{"compound": "Zn2Sn2SbAs3", "space_group": "C2", "method": "r2SCAN+rVV10 shifted to the HSE06 gap", "index of refraction at 15° to the a-axis for a wavelength of 589 nm": 4.31, "refractive index at 589 nm at 41° to the c axis": 4.57, "refractive index at 589 nm for light polarized along b": 4.70}